DFT results

CaLaAgAl (F-43m) was studied in r2SCAN meta-GGA, where its interband ε2 (0.5 eV) equals 36, its interband ε2 (0.75 eV) equals 29, its interband ε2 (1 eV) equals 23, its interband ε2 (1.25 eV) equals 17, its interband ε2 (1.5 eV) equals 16 and its interband ε2 (2 eV) equals 20. Within r2SCAN meta-GGA, MgSSeZn (P3m1) is found to have a shear modulus of 23.5 GPa, a Young's modulus of 62.5 GPa, a Poisson ratio of 0.33, a density of 3.66 g/cm³, a hydrostatic bulk modulus of 60.4 GPa and a universal anisotropy index of 0.24. Within HSE06 hybrid DFT, O replacing P (O_P) in As₇Ga₈P (F4̄3m) is found to have a transition level above valence band (+1/0) of 0.86 eV, a transition level below conduction band (+1/0) of 0.63 eV, a transition level above valence band (0/-1) of 1.16 eV and a transition level below conduction band (0/-1) of 0.34 eV. Within DFT (PBEsol), Se replacing Br (Se_Br) in a sheet of BrCaO (1 in every 8 substituted) (remark: doubtful) is found to have a work function of 6.7 eV. Within r2SCAN meta-GGA, AgBa₅Sr₂ (Pbam) is found to have a states at the Fermi level of 0.86 per eV per atom. O₁₁S₂V₂ (P2₁/c) was studied in r2SCAN meta-GGA, where its mean electron effective mass equals 20.00 electron masses. MgS₃TeZn₃ (P3m1) was studied in r2SCAN meta-GGA, where its hole mass (harmonic mean over directions) equals 0.431 m_e. Within r²SCAN + spin-orbit coupling, holes in BaCaAl4O8 (P-31m) is found to have a Seebeck coefficient at 300 K (doping 1e+18 per cm³) of 717 μV/K, a Seebeck coefficient at 300 K (doping 1e+19 per cm³) of 519 μV/K, a Seebeck coefficient at 300 K (doping 1e+20 per cm³) of 327 μV/K and a Seebeck coefficient at 300 K (doping 1e+21 per cm³) of 160 μV/K. N on O's site next to a vacancy of Ga in InGaZnO4 (P2/m) (an ordered alloy) was studied in r2SCAN meta-GGA, where its metastable transition level above valence band (-1/-2) equals 1.66 eV and its metastable transition level above valence band (-2/-3) equals 1.62 eV. MoFe2ZnN (P4/mmm) was studied in r²SCAN + spin-orbit coupling, where its orbital moments (spins along c, Fe) equals 0.071 μB and its orbital moments (spins along a, N) equals 0.000 μB. Within r2SCAN meta-GGA, HfMnAu4 (P4/mmm) is found to have a log moment slope with log volume of 0.34 and a hydrostatic bulk modulus of 148 GPa. CuPtTa (P6̄m2) was studied in EAM (force field), where its lowest optical phonon at the zone centre (negative if imaginary) equals -40.80 cm⁻¹. AmFrO₈P₂ (C2/m) was studied in r2SCAN meta-GGA, where its electron mass (along b) equals 1.8 m_e, its electron mass (at 10° from a) equals 4.7 m_e and its electron mass (at 10° from the normal to the ab plane) equals 35 m_e. Within PET-OMat-S (machine-learned potential), InMg₃Pd₃ (R3̄m) is found to have a volume of 19 Å³ per atom. CuIr₂W (I4/mmm) was studied in HSE06 hybrid DFT, where its formation energy equals -0.2 eV per atom. rock-salt YN (Fm-3m) was studied in QSGW, where its theoretical band gap equals 1.4 eV. When it is measured, the band gap is 1.5 eV. Cu8Al2Si (C2/m) was studied in r2SCAN meta-GGA, where its elastic constant (C46) equals 8.3 GPa. Within r2SCAN meta-GGA, As₄CaP₂Sr₅ (Amm2) is found to have a formation energy of -1.3 eV per atom. Ca₂Cl₅Na (Cmcm) was studied in r²SCAN+rVV10, where its distance to the next valence band equals 0.19 eV. C10H11BrClNO3 (P21) was studied in r²SCAN+rVV10 shifted to the HSE06 gap, where its refractive index at long wavelengths equals 1.74, its electronic permittivity equals 3.02, its refractive index at 589 nm equals 1.77, its birefringence at long wavelengths equals 0.262, its birefringence at 589 nm equals 0.291 and its Abbe number equals 31. Within r2SCAN meta-GGA, CaLa2Ta2N6 (I4/mmm) is found to have a cohesive energy with spin-orbit coupling of 6.41 eV/atom. Within r2SCAN meta-GGA, B₂MgRu₂ (P4/mbm) is found to have a mean Bader basin volume (Mg) of 4.6 Å³, a mean Bader basin volume (Ru) of 15.9 Å³ and a mean Bader basin volume (B) of 8.3 Å³. Within r2SCAN meta-GGA, CsNaF3 (C2/m) is found to have an energy above hull of 74 meV/atom, a cohesive energy of 3.22 eV/atom and a density of 3.65 g/cm³. Ta (Pm-3n) was studied in r2SCAN meta-GGA, where its density of states within about 0.2 eV of the Fermi level equals 0.758 states/eV per atom. Within r2SCAN meta-GGA, CoInY₂ (P4/mmm) is found to have a nearest neighbours (Y–Co) of 2.98 Å and a nearest neighbours (Y–In) of 3.26 Å. Within r²SCAN + spin-orbit coupling, FPrS (P4/nmm) is found to have a undoped Seebeck coefficient (900 K) of -475 μV/K. Within r²SCAN+rVV10, K₃S₁₁Ta₂ (C2/c) is found to have an electron mass (at 6° from a) of 4.0 m_e, an electron mass (along b) of 5.6 m_e and an electron mass (at 6° from the normal to the ab plane) of 13 m_e. As₂S₂Se₂Sr (P1) was studied in GW (G₀W₀@HSE06), where its theoretical band gap equals 2.4 eV. The C–W complex (C_O–W_Hf) in monoclinic hafnia (P2₁/c) was studied in PBE0 (remark: the host may rearrange around C_O–W_Hf(+8); C_O–W_Hf(+8) may not be converged; the host may rearrange around C_O–W_Hf(+7); C_O–W_Hf(+7) may not be converged; C_O–W_Hf can rearrange into a lower defect), where its transition level above valence band (+8/+7) equals 1.79 eV. BaBiIO₆ (P312) was studied in r2SCAN meta-GGA, where its quadrupole coupling size (Bi) equals 150 MHz, its highest NQR line (Bi) equals 25.0 MHz, its field gradient Vzz (I) equals 2.39 ×10²¹ V/m², its field gradient's asymmetry (I) equals 0.00, its quadrupole coupling size (I) equals 39.7 MHz and its highest NQR line (I) equals 11.9 MHz. Within HSE06 hybrid DFT, Cs₂NpO₁₀S₂ (P2₁/c) is found to have a theoretical least direct gap of 3.45 eV. the (001) chalcopyrite CuS₂Tl surface (I4̄2d) (TlCu termination above 2 S and, on the other side, 2 S termination above TlCu) was studied in r2SCAN meta-GGA, where its mean surface energy equals 0.41 J/m² and its mean tensile surface stress averaged over directions equals 0.3 N/m.